DFT results

formula, space group, method, result
orthorhombic Mn2SrN3, "Cmcm, no. 63", PBEsol, unit cell volume (24 atoms) 323.3 Å³
tetragonal NbCu3Te4, "I-42m, no. 121", r²SCAN, unit cell volume (Z = 2) 431.5 Å³; volume per atom 26.97 Å³
CuCoPd2As2, P-4m2, PET-OMat-S (machine-learned potential), unit cell volume (6 atoms) 87.42 Å³
Zr2Nb2CN, P2/m, SevenNet-0 (machine-learned potential), unit cell volume 92.11 Å³; number of formula units Z 1
PbBi2CdO6, R-3, vdW-DF3-opt2, "unit cell volume (hexagonal axes, Z = 3) 477.6 Å³"
rhombohedral Nb6SrKRbCl18, "R3, no. 146", HSE06, "unit cell volume (hexagonal axes, Z = 3) 2061 Å³"
tetragonal CuSr2, "I4/mcm, no. 140", PET-MAD-S 1.6 (machine-learned potential), unit cell volume 430.3 Å³; number of formula units Z 4; volume per atom 35.86 Å³
orthorhombic RuB2, "Pmmn, no. 59", PET-OMAD-S (machine-learned potential), unit cell volume (Z = 2) 53.01 Å³
monoclinic AgScSrTe3, "C2/m, no. 12", optPBE-vdW, unit cell volume (Z = 4) 737.3 Å³
orthorhombic CdCaBaSe3, "Cmcm, no. 63", PBEsol, unit cell volume (24 atoms) 664.7 Å³
monoclinic SbAsF8, "P2_1/m, no. 11", r²SCAN+rVV10, unit cell volume (20 atoms) 296.0 Å³; volume per atom 14.80 Å³
triclinic Ti5Zr3Bi8O28, "P1, no. 1", HSE06, unit cell volume 601.9 Å³; number of formula units Z 1
orthorhombic BiAs3Se3O4, "Amm2, no. 38", r²SCAN, unit cell volume (22 atoms) 379.6 Å³
tetragonal Cu2Pd5Mg, "I4/mmm, no. 139", HISS, unit cell volume (16 atoms) 230.8 Å³
monoclinic Hg2SnMgS4, "Cm, no. 8", HISS, unit cell volume 383.6 Å³; number of formula units Z 2
hexagonal KF, "P6_3/mmc, no. 194", r²SCAN, unit cell volume 91.81 Å³; number of formula units Z 2
tetragonal NaBrF4, "I4/mcm, no. 140", r²SCAN, unit cell volume (Z = 4) 339.8 Å³
tetragonal NiHfK2As2, "P-4m2, no. 115", r²SCAN+rVV10, unit cell volume (Z = 1) 142.7 Å³
orthorhombic AlMn3As3, "Cmcm, no. 63", r²SCAN+rVV10, unit cell volume 491.1 Å³; number of atoms in the cell 28
orthorhombic Ga3V2Si, "Fdd2, no. 43", r²SCAN, unit cell volume 778.1 Å³; number of atoms in the cell 48
trigonal GaAl2NP2, "P3m1, no. 156", PBE, unit cell volume (Z = 1) 106.1 Å³
tetragonal AgCs2F5, "P4/mmm, no. 123", HSE12s, unit cell volume 183.8 Å³; number of atoms in the cell 8; volume per atom 22.97 Å³
orthorhombic Ni4TbSi, "Cmmm, no. 65", PET-OMat-S (machine-learned potential), unit cell volume (Z = 2) 163.0 Å³
GeSi5C6, P3m1, r²SCAN+rVV10, unit cell volume (12 atoms) 126.7 Å³; volume per atom 10.56 Å³